Simulation summary

crystal & space group & theory & result \\
\hline
Rh$_{2}$Pt$_{3}$Cu$_{2}$ & R3m, no. 160 & r²SCAN & unit cell volume (hexagonal axes) 293.4 Å³; number of atoms in the cell 21; volume per atom 13.97 Å³ \\
Y$_{2}$ThCu$_{4}$ & P$\bar{1}$, no. 2 & r²SCAN & unit cell volume (14 atoms) 284.2 Å³ \\
Ca$_{9}$ReO$_{9}$ & P4/nmm, no. 129 & r²SCAN & cell volume V (76 atoms) 1048 Å³ \\
Ta$_{5}$TiCN$_{5}$ & P3m1, no. 156 & r²SCAN & volume of the conventional unit cell 128.6 Å³; number of formula units Z 1 \\